First-principles data

Calculations on rhombohedral Ir3Y in R-3m with r²SCAN yield a minimum anti-site pair energy of 2.60 eV. With r²SCAN, we obtain for tetragonal SnHgCuAgS4 in I-4 a minimum anti-site pair energy of 0.14 eV. Calculations on Heusler Co2TiAl in Fm-3m with r²SCAN yield a minimum anti-site pair energy of 1.39 eV. With r²SCAN, we obtain for tetragonal Sn6Ni7Zr6 in P-4m2 (remark: another defect is cheaper) a minimum anti-site pair energy of 3.18 eV.